{"formula": "SrCo2O4", "sg": "Pmmn", "xc": "r²SCAN", "unit cell volume (Z = 4) [Å³]": 320.6}
{"formula": "ZrTa2Al4", "sg": "I4/mmm", "xc": "GGA-PBEsol", "unit cell volume (Z = 2) [Å³]": 241.0}
{"formula": "TaNiCuSi2", "sg": "I-4m2", "xc": "SevenNet-0 (machine-learned potential)", "unit cell volume [Å³]": 132.6, "number of atoms in the cell": 10, "volume per atom [Å³]": 13.26}
{"formula": "AuHgS", "sg": "Cmcm", "xc": "r²SCAN", "unit cell volume (Z = 4) [Å³]": 299.8}
{"formula": "Pt5Au", "sg": "P4/mmm", "xc": "GGA-PBEsol", "unit cell volume (Z = 1) [Å³]": 92.08, "volume per atom [Å³]": 15.35}
{"formula": "NbPtSi", "sg": "Pnma", "xc": "MACE-MPA-0 (machine-learned potential)", "unit cell volume (12 atoms) [Å³]": 182.8}
{"formula": "Co4PtCu", "sg": "P-6", "xc": "DFT-LDA", "unit cell volume (6 atoms) [Å³]": 66.48}
{"formula": "ScHfFe4", "sg": "F-43m", "xc": "r²SCAN", "unit cell volume (Z = 4) [Å³]": 347.8}
{"formula": "Zr2SbN", "sg": "P63/mmc", "xc": "r²SCAN", "unit cell volume [Å³]": 139.9, "number of formula units Z": 2}
{"formula": "Hf2VNi3", "sg": "R-3m", "xc": "DFT-LDA", "unit cell volume (hexagonal axes, 18 atoms) [Å³]": 243.0}
{"formula": "Cs2ZnSnTe3Se", "sg": "Cm", "xc": "GAM", "unit cell volume (16 atoms) [Å³]": 665.3}
{"formula": "Mo8Ru", "sg": "I4/mmm", "xc": "PET-OMAD-S (machine-learned potential)", "unit cell volume [Å³]": 272.8, "number of atoms in the cell": 18}
{"formula": "CrOF", "sg": "P21/c", "xc": "r2SCAN+U", "unit cell volume (Z = 4) [Å³]": 126.4, "volume per atom [Å³]": 10.53}
{"formula": "Cr2MnFeO6", "sg": "C2/c", "xc": "PBE+U", "unit cell volume (Z = 4) [Å³]": 457.2}
{"formula": "Ba2Mg3CdGe4", "sg": "C222", "xc": "PET-OMat-S (machine-learned potential)", "unit cell volume [Å³]": 505.8, "number of formula units Z": 2, "volume per atom [Å³]": 25.29}
{"formula": "Al2Ge2O7", "sg": "P-31m", "xc": "r2SCAN+rVV10", "unit cell volume (11 atoms) [Å³]": 137.5, "volume per atom [Å³]": 12.50}